{"formula": "Fe9 O24 Ti7", "sg": "P1, triclinic", "xc": "r2SCAN+U", "volume of the unit cell (Z = 1) [Å³]": 422.0}